Simulation summary

Crystal; Space group; System; Functional; Remark; Result
orthorhombic Ti2AuZn; Pmmm; -; DFT (r2SCAN); -; "colour CIELAB (L*) 76; colour CIELAB (a*) 0.00; colour CIELAB (b*) -2; colour CIELAB (C*) 2"
tetragonal Y2NiPdC; P4/mmm; -; DFT (r2SCAN); -; "reflectance (450 nm) 45 %; reflectance (550 nm) 46 %; reflectance (633 nm) 51 %; reflectance (650 nm) 51 %"
orthorhombic ordered Ga2Te0.75Se0.25; Amm2; -; hybrid DFT (HSE06); -; density of states within about 0.4 eV of the Fermi level 0.239 states/eV per atom
CsBeP; C2/m; -; r2SCAN+rVV10; -; volume 27 Å³/atom
rhombohedral Zr2CP; R-3m; -; DFT (r2SCAN); -; "field gradient Vzz (Zr) 1.00 ×10²¹ V/m²; field gradient's asymmetry (Zr) 0.00; quadrupole coupling size (Zr) 4.27 MHz; highest NQR line (Zr) 1.28 MHz; field gradient Vzz (C) 0.03 ×10²¹ V/m²; field gradient Vzz (P) -0.73 ×10²¹ V/m²"
triclinic C6H23N3NiO7Se; P-1; -; hybrid DFT (HSE06); -; theoretical band gap 4.3 eV
La3AuSiSe7; P63; -; r2SCAN+rVV10 and r2SCAN; signs depend on the cell's orientation; "piezoelectric stress coefficient (e14) -0.06 C/m²; piezoelectric stress coefficient (e15) -0.23 C/m²; piezoelectric stress coefficient (e31) -0.39 C/m²; piezoelectric stress coefficient (e33) 0.37 C/m²"
orthorhombic NaLiCu2S2; Imm2; -; HSE12s; -; "hole mass (harmonic mean over directions) 0.398 m_e; highest zone-centre vibration of the computed cell 340.0 cm⁻¹; energy of mixing from NaCuS and LiCuS in the P63/mmc structure 14.60 meV/atom"
tetragonal NbTe4; P4/mcc; biaxially strained by -1.5% in the (100) plane; N12; -; "energy relative to the unstrained cell 3.422 meV/atom; mean in-plane stress, positive in tension -1.341 GPa"
BaPd4In2Sn; R-3m; -; DFT (r2SCAN); -; "states at the Fermi level per eV per atom of its element (Ba 5d) 0.67; states at the Fermi level per eV per atom of its element (Pd 4d) 0.25; states at the Fermi level per eV per atom of its element (In 5s) 0.098; states at the Fermi level per eV per atom of its element (In 5p) 0.53; states at the Fermi level per eV per atom of its element (Sn 5s) 0.12; states at the Fermi level per eV per atom of its element (Sn 5p) 0.43"
tetragonal KPaO2S; P4mm; -; DFT (r2SCAN); -; "energy above hull 31 meV/atom; cohesive energy 6.05 eV/atom; density 5.49 g/cm³; formation energy with spin-orbit coupling -2.891 eV/atom"
tetragonal Sc2Ga5Te2; I4/mmm; -; DFT (r2SCAN); -; magnetic moment 0.0 μB/atom